DFT results

* In<sub>2</sub>S<sub>2</sub>Se [R-3m, no. 166]: r²SCAN+D3(BJ) lowest optical phonon frequency at Γ (imaginary shown as negative) -50.40 cm^-1